Calculations on orthorhombic scandium tin oxide (Sc2SnO5) (Cmcm) with DFT (PBEsol) yield a volume of the unit cell (Z = 4) of 425.8 Å³.
With PET-OMat-S (machine-learned potential), we obtain for NbMoCo2 (Cmmm) a volume of the unit cell of 108.3 Å³ and a number of formula units Z of 2.
With r2SCAN meta-GGA, we obtain for tetragonal Hf5Zn intermetallic (P4/mmm) a volume of the unit cell (Z = 1) of 126.0 Å³ and a volume per atom of 21.00 Å³.
With r2SCAN meta-GGA, we obtain for monoclinic strontium hafnium tantalum oxide (Sr2HfTaO6) (P21/c) a volume of the unit cell of 267.0 Å³ and a number of atoms in the cell of 20.
Calculations on orthorhombic cobalt zirconium nitride (CoZr6N4) (Cmcm) with r2SCAN meta-GGA yield a volume of the unit cell (44 atoms) of 612.0 Å³.
Calculations on rhombohedral zirconium niobium carbide (ZrNbC2) (R3m) with HSE12s+SOC yield a volume of the unit cell (hexagonal axes) of 146.0 Å³ and a number of formula units Z of 3.
With vdW-DF3-opt2, we obtain for NbS2Cl2 (C2/m) a volume of the unit cell of 426.4 Å³, a number of formula units Z of 4 and a volume per atom of 21.32 Å³.
Calculations on V6Mo3AlZn2 (Immm) with r2SCAN meta-GGA yield a volume of the unit cell (24 atoms) of 335.3 Å³.
Calculations on trigonal Zr2Ru intermetallic (P-3m1) with HSE12 yield a volume of the unit cell (6 atoms) of 111.7 Å³.
With DFT (PBEsol), we obtain for Zr3Si3N8 (R-3m) a volume of the unit cell (hexagonal axes, Z = 3) of 454.5 Å³ and a volume per atom of 10.82 Å³.
Calculations on tetragonal sodium indium telluride (NaInTe2) (I4/mcm) with r²SCAN+rVV10 yield a volume of the unit cell of 493.4 Å³ and a number of atoms in the cell of 16.
Calculations on Ca2MgPbGe2 (I-4) with MACE-MPA-0 (machine-learned potential) yield a volume of the unit cell of 681.5 Å³, a number of atoms in the cell of 24 and a volume per atom of 28.39 Å³.
Calculations on Na2MnSnCl6 (R3) with HISS yield a volume of the unit cell (hexagonal axes) of 770.0 Å³ and a number of atoms in the cell of 30.
Calculations on orthorhombic lanthanum copper oxide (La2Cu2O5) (Pbam) with r2SCAN meta-GGA yield a volume of the unit cell of 223.2 Å³ and a number of formula units Z of 2.
Calculations on Zr2AgGa (Fm-3m) with PET-MAD-S 1.6 (machine-learned potential) yield a volume of the unit cell (Z = 4) of 309.0 Å³.
Calculations on tetragonal barium silver antimonide (BaAg2Sb2) (P4/nmm) with r²SCAN+rVV10 yield a volume of the unit cell of 268.0 Å³ and a number of atoms in the cell of 10.